InAl2P2N [I-4m2, no. 119]; PET-OMAD-S (machine-learned potential); lowest optical phonon at the zone centre (negative if imaginary) 55.91 cm⁻¹
ZnCNi3 [Pm-3m], on the lattice of MgCNi3; MACE-MPA-0 (machine-learned potential); lowest optical phonon at the zone centre (negative if imaginary) 102.8 cm⁻¹
antifluorite Li2S [Fm-3m]; DFT-PBEsol; lowest optical phonon at the zone centre (negative if imaginary) 338.0 cm⁻¹
AuCd [P63/mmc, no. 194], same cell size and shape as AuSn; RPBE; lowest optical phonon at the zone centre (negative if imaginary) 68.12 cm⁻¹